{"formula": "monoclinic FeCoPdNi", "sg": "#10", "case": "+0.5% biaxial strain in the (001) plane", "xc": "LAK", "remark": "doubtful: the run may have ended in a false, metastable or unconverged electronic or spin state", "density of states within about 0.2 eV of the Fermi level [states/eV per atom]": 0.629, "mean Fermi velocity [10⁵ m/s]": 4.177, "spin polarisation near the Fermi level [%]": -60.37, "largest spin moment on one atom [μB]": 3.152}
{"formula": "monoclinic TiPd6Cu2", "sg": "#12", "xc": "r²SCAN", "calculated band gap [eV]": 0.00}
{"formula": "tetragonal Hf4CoP", "sg": "#97", "xc": "GGA-PBEsol", "remark": "without LO-TO splitting", "highest zone-center phonon [cm-1]": 349}
{"formula": "monoclinic SrCaSn2Br8", "sg": "#10", "xc": "r²SCAN+rVV10", "energy above hull [meV/atom]": 51, "cohesive energy [eV/atom]": 3.46, "density [g/cm³]": 4.02, "formation energy with spin-orbit coupling [eV/atom]": -1.537}
{"formula": "non-crystalline As24Se68Te8", "xc": "r²SCAN+rVV10", "remark": "a learned potential made the glass", "harmonic heat capacity (100 K) [J/(g K)]": 0.221, "harmonic heat capacity (150 K) [J/(g K)]": 0.259, "harmonic heat capacity (200 K) [J/(g K)]": 0.276, "harmonic heat capacity (250 K) [J/(g K)]": 0.286, "harmonic heat capacity (300 K) [J/(g K)]": 0.291, "harmonic heat capacity (400 K) [J/(g K)]": 0.297}
{"formula": "Cs4GeSb2Cl12", "sg": "R-3m", "xc": "r²SCAN+rVV10", "quadrupole coupling size (Sb) [MHz]": 86.6, "highest NQR line (Sb) [MHz]": 26.0}
{"formula": "CeUCu2As2O2", "sg": "P4mm", "xc": "r²SCAN", "sizes of spin moments (with spin-orbit coupling, Ce) [μB]": 0.46, "sizes of spin moments (with spin-orbit coupling, U) [μB]": 1.51, "net spin moment (with spin-orbit coupling) [μB per formula unit]": 2.09}
{"formula": "monoclinic V4Mo2In3C3", "sg": "#15", "xc": "r²SCAN", "states at the Fermi level [per eV per atom]": 0.62}
{"formula": "hexagonal Ti3GaC2", "sg": "#194", "case": "conduction electrons", "xc": "HSE06 with spin–orbit coupling", "Seebeck coefficient at 900 K (doping 1e+18 per cm³) [μV/K]": 19, "Seebeck coefficient at 900 K (doping 1e+19 per cm³) [μV/K]": 19, "Seebeck coefficient at 900 K (doping 1e+20 per cm³) [μV/K]": 19, "Seebeck coefficient at 900 K (doping 1e+21 per cm³) [μV/K]": 19}
{"formula": "LaPd4Pt", "sg": "Cmmm", "xc": "r²SCAN", "remark": "metallic, and in good metals electrons carry most of the heat", "bulk over shear modulus": 2.81, "longitudinal sound speed [km/s]": 4.41, "transverse sound speed [km/s]": 2.17, "mean sound speed [km/s]": 2.43, "Debye temperature [K]": 274, "minimum lattice thermal conductivity [W/(m K)]": 0.70}
{"formula": "K2Ba2O3", "sg": "C2/m", "xc": "r²SCAN+rVV10", "electron density of states mass [m_e]": 0.58, "effective density of conduction states at 300 K [per cm³]": 1.1e+19, "distance to the next conduction band [eV]": 2.45, "hole mass [m_e]": 3.1, "hole density of states mass [m_e]": 8.4, "effective density of valence states at 300 K [per cm³]": 6.1e+20}
{"formula": "LiNi3Ge", "sg": "Cmcm", "xc": "r²SCAN", "resistivity times mean free path along worst axis [×10⁻¹⁶ Ω m²]": 12.7}